First-principles data

* MnTi2F9 (P-3m1): LDA V/N 14.6 Å3/atom
* Bi2Mg (R-3m): r2SCAN+rVV10 V/N 30.8 Å3/atom